Computed values

Na2Ta2WS6 in Cmc21 by r2SCAN meta-GGA → magnetic moment per formula unit 0.00 μB